Computed values

With r2SCAN+rVV10, we obtain for RhTe2S6 in C2/m an energy above hull of 91 meV/atom, a cohesive energy of 3.38 eV/atom, a states at Fermi level of 0.16 per eV per atom, an unenhanced Sommerfeld coefficient of 3.42 mJ/(mol K²), a density of 4.49 g/cm³ and a formation energy with spin-orbit coupling of -0.115 eV/atom.
Calculations on VFe4 in P42/m with DFT (r2SCAN) yield an energy above hull of 6 meV/atom, a cohesive energy of 4.76 eV/atom, a states at Fermi level of 0.37 per eV per atom, an unenhanced Sommerfeld coefficient of 4.40 mJ/(mol K²) and a density of 7.65 g/cm³.
Calculations on Ag8 Al2 Sn1 in C2/m with DFT (r2SCAN) yield an energy above hull of 51 meV/atom, a cohesive energy of 3.04 eV/atom, a states at Fermi level of 0.26 per eV per atom, an unenhanced Sommerfeld coefficient of 6.7 mJ/(mol K²), a density of 8.99 g/cm³ and a formation energy with spin-orbit coupling of -0.006 eV/atom.
Calculations on S3 Se4 Si1 Y8 in R-3m with DFT (r2SCAN) yield an energy above hull of 3 meV/atom, a cohesive energy of 5.56 eV/atom, a states at Fermi level of 0.39 per eV per atom, an unenhanced Sommerfeld coefficient of 14.9 mJ/(mol K²) and a density of 5.18 g/cm³.